## Li1 O8 (R-3m)
r2SCAN+rVV10 results
interband ε2 (0.5 eV): 13
interband ε2 (0.75 eV): 10
interband ε2 (1 eV): 2.7
interband ε2 (1.25 eV): 1.8
interband ε2 (1.5 eV): 0.17
interband ε2 (2 eV): 0.03

## melt-quenched amorphous hafnium-silicon-oxygen (16.7 at.% Hf, 16.7 at.% Si and 66.7 at.% O), interstitial Ru, mean over sites
HSE results
remark: this method failed its lab check; a learned potential made the glass
transition level above valence band (+3/+2): 1.65 eV
transition level below conduction band (+3/+2): 4.29 eV
transition level above valence band (+2/+1): 3.04 eV
transition level below conduction band (+2/+1): 2.90 eV
transition level above valence band (+1/0): 3.73 eV
transition level below conduction band (+1/0): 2.21 eV

## Al4 As4 Cd1 Se1(11-20) surface (R3m), outermost layer Al4 As4 Cd1 Se1, subsurface Al4 As4 Cd1 Se1, from the bulk band edges
HSE results
surface ionization energy: 5.79 eV

## melt-quenched amorphous Pb0.29Zn0.17La0.1Te0.44Ox
r2SCAN+rVV10 results
remark: a learned potential made the glass
harmonic heat capacity (100 K): 0.173 J/(g K)
harmonic heat capacity (150 K): 0.225 J/(g K)
harmonic heat capacity (200 K): 0.262 J/(g K)
harmonic heat capacity (250 K): 0.289 J/(g K)
harmonic heat capacity (300 K): 0.308 J/(g K)
harmonic heat capacity (400 K): 0.333 J/(g K)

## La1 Na1 Se4 (P4/nbm)
r2SCAN + SOC results
r2SCAN gap with the coupling: 1.03 eV

## As4 Hg1 In4 Se1 (R3m)
PET-MAD-S 1.6 (machine-learned potential) results
lowest optical phonon at the zone centre (negative if imaginary): 19.50 cm⁻¹
mean lattice thermal conductivity at 300 K: 2.576 W/(m K)
lattice thermal conductivity across the c axis at 300 K: 3.266 W/(m K)
mean lattice thermal conductivity at 300 K with a single isotope of each element: 2.581 W/(m K)

## Ho1 K1 O8 W2 (C2/c), at 600 K
r²SCAN results
lattice thermal conductivity: 1.6 W/(m K)
isotopically pure lattice thermal conductivity: 1.6 W/(m K)
lattice thermal conductivity in 100 nm grains: 1.5 W/(m K)
lattice thermal diffusivity: 0.54 mm²/s
isochoric heat capacity: 2.91 MJ/(m³ K)
heat capacity weighted anharmonic linewidth percent of frequency: 4.3

## Bi1 In1 S2 (P3m1)
r2SCAN+rVV10 results
energy above hull: 215 meV/atom
cohesive energy: 3.20 eV/atom
density: 5.48 g/cm³
formation energy with spin-orbit coupling: -0.286 eV/atom

## Y2Ni2Ga (C2/c)
r²SCAN results
elastic constant (C11): 145 GPa
elastic constant (C12): 72.2 GPa
elastic constant (C13): 72.9 GPa
elastic constant (C22): 137 GPa
elastic constant (C23): 76.0 GPa
elastic constant (C33): 146 GPa

## In2 S1 Se1 Te1 (Cc)
GGA-PBEsol results
remark: doubtful
mean electronic relative permittivity: 8.733
long-wavelength refractive index (mean over directions): 2.955

## Bi3Ga5O12 (Ia-3d), N on O's site
r2SCAN with HSE06 band edges results
emission width at 300 K (electron capture at charge 0): 0.55 eV

## Np1 O6 U2 (P-3m1)
r2SCAN+U shifted to the HSE06 gap results
calculated onset above band gap: 0.01 eV
onset of direct absorption at 10 per μm: 2.20 eV
direct absorption at 589 nm: 6.2 per μm
efficiency of an ideal solar cell 0.5 μm thick by direct absorption: 25.7 %

## Al4 Pd1 Pt1 Sr2 (Amm2)
r²SCAN results
states at the Fermi level per eV per atom of its element (Sr 4d): 0.49
states at the Fermi level per eV per atom of its element (Pd 4d): 0.14
states at the Fermi level per eV per atom of its element (Pt 5d): 0.18
states at the Fermi level per eV per atom of its element (Al 3p): 0.44

## KLaGeS4 (P21)
r2SCAN+rVV10 results
calculated least direct gap: 2.85 eV
measured: band gap 3.4 eV (monoclinic)

## Mo1 Nb1 P3 Ta1(010) surface (Cm), 9.8 Å film
r²SCAN results
surface energy: 2.55 J/m2

## Cu1 Pd1 Rh1 Sc1 (Pmmm)
r²SCAN results
resistivity at 300 K: 13.0 μΩ cm

## Mn1 O6 Ta1 V1 (P-31c)
r2SCAN+U results
electrons per atom (filled shells, Mn 3d): 5.1
band centre from the valence band top (filled shells, Mn 3d): -2.30 eV
electrons per atom (filled shells, Ta 5d): 2.3
band centre from the valence band top (filled shells, Ta 5d): -4.74 eV
electrons per atom (filled shells, V 3d): 2.8
band centre from the valence band top (filled shells, V 3d): -4.48 eV

## CaMgLaAg (F-43m)
HSE results
density of states within about 0.2 eV of the Fermi level: 0.639 states/eV per atom
mean Fermi velocity: 4.364 10⁵ m/s

## Te4 Tl4 Zr1(110) surface (C2/m), 8.1 Å film
MACE-MPA-0 (machine-learned potential) results
surface energy: 0.20 J/m2

## NdZn3 (Pnma)
r²SCAN results
plasma energy: 3.3 eV
root mean square Fermi speed: 0.38 ×10⁶ m/s
coupling weighted logarithmic mean phonon energy: 10 meV
coupling weighted root mean square phonon energy: 12 meV
lambda times mean square phonon energy: 98 meV²
phonon energy below which half of lambda lies: 9.9 meV

## Sr3Ag3Sn (C2/m)
r²SCAN results
states at the Fermi level: 0.44 per eV per atom

## Hf1 N3 Sc2 (P-3m1)
r²SCAN results
volume: 11.4 Å³/atom

## InVO4 (I41/amd), holes
HSE06 + SOC results
highest power factor over relaxation time (300 K): 9.1 ×10¹⁰ W/(m K² s)
highest power factor over relaxation time (600 K): 24 ×10¹⁰ W/(m K² s)
highest power factor over relaxation time (900 K): 36 ×10¹⁰ W/(m K² s)

## Co1 Ni6 Pd1 (P4/mmm)
r²SCAN results
states at the Fermi level per eV per atom of its element (Co 3d): 0.75
states at the Fermi level per eV per atom of its element (Ni 3d): 0.93
states at the Fermi level per eV per atom of its element (Pd 4d): 0.46

## Sr2BiPuO6 (C2/m)
r²SCAN results
distance to the next valence band of its spin: 0.03 eV

## orthorhombic PdGe(101) grown on tetragonal HgCdTe2(100) [zincblende (110)]
r2SCAN+rVV10 results
shortest distance across: 2.64 Å
interface dipole: 0.19 eV

## Sr2P7I (P213)
HSE results
calculated band gap: 2.82 eV

## Hf1 S3 Sn1 (Pnma)
HSE06+D3 results
calculated band gap: 1.41 eV

## Sc6MnNi (P21/m)
r²SCAN results
density: 3.75 g/cm³
energy above competing phases: 57 meV/atom
cohesive energy: 4.10 eV/atom
states at Fermi level: 1.01 per eV per atom

## ZnTe(001)–Ag3Sn interface
r2SCAN with HSE06 band edges results
remark: this method failed its lab check
electron barrier: 1.28 eV
hole barrier: 0.68 eV

## La2CoGa8 (P4/mmm), +2% uniaxial strain along [100]
LDA results
density of states within about 0.4 eV of the Fermi level: 0.441 states/eV per atom

## tetragonal HfSiO4(101) with a cubic CdTe(110) overlayer
r2SCAN+rVV10 with HSE06 band edges results
valence offset (film less substrate): 2.23 eV
conduction offset (film less substrate): -3.77 eV